NaLi3CoFeS4 in P1, no. 1 / a learned potential, on a structure that the potential relaxed and DFT didn't / volume of the MLFF-optimized structure without DFT optimization: 17.58 A^3/atom / MLIP formation energy (MLIP-relaxed structure, no DFT relaxation): -1.030 eV per atom / MLIP energy above competing phases (MLIP-relaxed structure, no DFT relaxation): 93 meV atom⁻¹
Zn4GaVSe8 in P-4, no. 81 / a learned potential, on a structure that the potential relaxed and DFT didn't / volume of the MLFF-optimized structure without DFT optimization: 23.33 A^3/atom / MLIP formation energy (MLIP-relaxed structure, no DFT relaxation): -0.681 eV per atom / MLIP energy above competing phases (MLIP-relaxed structure, no DFT relaxation): 150 meV atom⁻¹
Pt5Ag10Sn in R-3m, no. 166 / a learned potential, on a structure that the potential relaxed and DFT didn't / volume of the MLFF-optimized structure without DFT optimization: 16.14 A^3/atom / MLIP formation energy (MLIP-relaxed structure, no DFT relaxation): -0.057 eV per atom / MLIP energy above competing phases (MLIP-relaxed structure, no DFT relaxation): 58 meV atom⁻¹